DFT results

Calculations on C54 TiSi2 (Fddd) (+2.25% shear strain between [100] and [001]) with DFT-LDA yield an electronic density of states near the Fermi level (within about 0.2 eV) of 0.377 states/eV per atom.
Calculations on magnesium rhodium boride (MgRh$_3$B) (Pm-3m) with r²SCAN yield an electronic density of states near the Fermi level (within about 0.2 eV) of 0.700 states/eV per atom, an intraband plasma frequency ω$_p$ (isotropic average) of 4.573 eV and a bulk resistivity × MFP, directional mean of 10.23 10⁻¹⁶ Ω m².